Computed values

Tl<sub>2</sub>Cr<sub>2</sub>O<sub>7</sub> (P-1) by r2SCAN → C<sub>44</sub> 4.7 GPa, C<sub>55</sub> 5.2 GPa, C<sub>66</sub> 9.9 GPa, C<sub>14</sub> -3.2 GPa, C<sub>15</sub> -0.6 GPa, C<sub>16</sub> 5.5 GPa
Sr<sub>3</sub>Bi<sub>2</sub>V<sub>3</sub>O<sub>14</sub> (P-1) by r2SCAN → C<sub>45</sub> 3.8 GPa, C<sub>46</sub> -11.1 GPa, C<sub>56</sub> 3.3 GPa
Ag<sub>8</sub>Ga (I4/mmm) by r2SCAN → C<sub>11</sub> 156 GPa, C<sub>12</sub> 61.1 GPa, C<sub>13</sub> 90.7 GPa, C<sub>33</sub> 121 GPa, C<sub>44</sub> 40.6 GPa, C<sub>66</sub> 11.0 GPa
ScNiRhPt (Pmmm) by r2SCAN → C<sub>44</sub> 127 GPa, C<sub>55</sub> 112 GPa, C<sub>66</sub> 108 GPa
HgBeTe2 (Cm, No. 8) by r2SCAN+rVV10 and r2SCAN → C<sub>46</sub> 6.4 GPa
CaNi<sub>2</sub>O<sub>4</sub> (Pbcm) by r2SCAN+U → C<sub>44</sub> 93.6 GPa, C<sub>55</sub> 77.4 GPa, C<sub>66</sub> 78.8 GPa
Pd<sub>3</sub>Au<sub>2</sub>B (Immm) by r2SCAN → C<sub>44</sub> 23.3 GPa, C<sub>55</sub> 13.5 GPa, C<sub>66</sub> 27.3 GPa
TiPd<sub>4</sub>Pt<sub>3</sub> (Immm) by r2SCAN → C<sub>11</sub> 288 GPa, C<sub>12</sub> 178 GPa, C<sub>13</sub> 181 GPa, C<sub>22</sub> 289 GPa, C<sub>23</sub> 176 GPa, C<sub>33</sub> 287 GPa
La2Zn5Sn (Cmcm) by r2SCAN → C<sub>11</sub> 131 GPa, C<sub>12</sub> 39.6 GPa, C<sub>13</sub> 46.5 GPa, C<sub>22</sub> 131 GPa, C<sub>23</sub> 29.5 GPa, C<sub>33</sub> 146 GPa
Cr<sub>2</sub>PSe<sub>6</sub> (P-31m) by r2SCAN+rVV10 → C<sub>11</sub> 107 GPa, C<sub>12</sub> 43.1 GPa, C<sub>13</sub> 27.0 GPa, C<sub>33</sub> 40.2 GPa, C<sub>44</sub> 6.8 GPa, C<sub>15</sub> 5.7 GPa
ZnCoAl4O8 (F-43m) by r2SCAN+U → C<sub>11</sub> 299 GPa, C<sub>12</sub> 168 GPa, C<sub>44</sub> 144 GPa
Na<sub>4</sub>MoO<sub>5</sub> (P-1) by r2SCAN → C<sub>11</sub> 121 GPa, C<sub>12</sub> 25.5 GPa, C<sub>13</sub> 21.7 GPa, C<sub>22</sub> 106 GPa, C<sub>23</sub> 31.0 GPa, C<sub>33</sub> 106 GPa
La<sub>4</sub>InAl (C2/m) by r2SCAN → C<sub>11</sub> 59.5 GPa, C<sub>12</sub> 20.4 GPa, C<sub>13</sub> 23.3 GPa, C<sub>22</sub> 65.2 GPa, C<sub>23</sub> 30.3 GPa, C<sub>33</sub> 76.1 GPa
Y<sub>3</sub>CuTe<sub>2</sub> (C2/m) by r2SCAN+rVV10 → C<sub>11</sub> 96.8 GPa, C<sub>12</sub> 41.4 GPa, C<sub>13</sub> 49.0 GPa, C<sub>22</sub> 94.3 GPa, C<sub>23</sub> 51.0 GPa, C<sub>33</sub> 92.0 GPa
Ag<sub>8</sub>AlSn<sub>2</sub> (P-1) by r2SCAN → C<sub>11</sub> 130 GPa, C<sub>12</sub> 72.2 GPa, C<sub>13</sub> 73.6 GPa, C<sub>22</sub> 121 GPa, C<sub>23</sub> 75.6 GPa, C<sub>33</sub> 119 GPa
Cu3MgV4O14 (P1) by r2SCAN → C<sub>44</sub> 48.9 GPa, C<sub>55</sub> 47.4 GPa, C<sub>66</sub> 29.1 GPa, C<sub>14</sub> 0.2 GPa, C<sub>15</sub> -11.0 GPa, C<sub>16</sub> -23.2 GPa